Calculated properties

As2Ba4S [I-42d, No. 122], hole carriers / HSE06 + SOC / S (300 K, doping 1e+18 cm⁻³): 542 uV/K / S (300 K, doping 1e+19 cm⁻³): 352 uV/K / S (300 K, doping 1e+20 cm⁻³): 186 uV/K / S (300 K, doping 1e+21 cm⁻³): 39 uV/K